{"compound": "alpha-Al2O3", "space_group": "R-3c", "system": "C on O's site next to N on O's site", "method": "r2SCAN", "binding energy E_b for (C_O–N_O)^0 from C_O^0 + N_O^0 (energy released on pairing) [eV]": 1.99}
{"compound": "monoclinic HfO2", "space_group": "P2_1/c", "system": "C_O-Sr_Hf pair", "method": "PBE0", "binding energy E_b for (C_O–Sr_Hf)^+2 from C_O^+4 + Sr_Hf^-2 (energy released on pairing) [eV]": 2.72, "binding energy E_b for (C_O–Sr_Hf)^-1 from C_O^+1 + Sr_Hf^-2 (energy released on pairing) [eV]": 1.20, "binding energy E_b for (C_O–Sr_Hf)^-2 from C_O^0 + Sr_Hf^-2 (energy released on pairing) [eV]": 0.65, "binding energy E_b for (C_O–Sr_Hf)^-3 from C_O^-1 + Sr_Hf^-2 (energy released on pairing) [eV]": -0.47, "binding energy E_b for (C_O–Sr_Hf)^-4 from C_O^-2 + Sr_Hf^-2 (energy released on pairing) [eV]": -1.74}
{"compound": "quartz-type GeO2", "system": "Si_Ge-V_Ge pair", "method": "HSE06", "remark": "Si_Ge–v_Ge(-4) may not be converged; Si_Ge–v_Ge can rearrange into a lower defect; v_Ge(-4) may not be converged; v_Ge can rearrange into a lower defect", "binding energy E_b for (Si_Ge–V_Ge)^-4 from Si_Ge^0 + V_Ge^-4 (energy released on pairing) [eV]": -0.37}
{"compound": "GaN", "system": "Be_Ga-Li_i pair", "method": "r2SCAN", "binding energy E_b for (Be_Ga–Li_i)^0 from Be_Ga^-1 + Li_i^+1 (energy released on pairing) [eV]": 0.84}
{"compound": "Si2N2O", "space_group": "Cmc2_1", "system": "O_N-H_i pair", "method": "r2SCAN", "binding energy E_b for (O_N–H_i)^0 from O_N^+1 + H_i^-1 (energy released on pairing) [eV]": 2.74}
{"compound": "A-type La2O3", "system": "Ge_La-O_i pair", "method": "r2SCAN", "remark": "the host may rearrange around O_i(+2)", "binding energy E_b for (Ge_La–O_i)^+3 from Ge_La^+1 + O_i^+2 (energy released on pairing) [eV]": 0.12}
{"compound": "4H-SiC", "system": "C_i-F_i pair", "method": "r2SCAN", "binding energy E_b for (C_i–F_i)^-1 from C_i^0 + F_i^-1 (energy released on pairing) [eV]": 0.56, "binding energy E_b for (C_i–F_i)^-2 from C_i^-1 + F_i^-1 (energy released on pairing) [eV]": 0.43, "binding energy E_b for (C_i–F_i)^-3 from C_i^-2 + F_i^-1 (energy released on pairing) [eV]": 0.13}
{"compound": "ZnO", "system": "Ag_Zn-Ga_Zn pair", "method": "HSE06", "binding energy E_b for (Ag_Zn–Ga_Zn)^+1 from Ag_Zn^0 + Ga_Zn^+1 (energy released on pairing) [eV]": 0.19, "binding energy E_b for (Ag_Zn–Ga_Zn)^0 from Ag_Zn^-1 + Ga_Zn^+1 (energy released on pairing) [eV]": 0.56}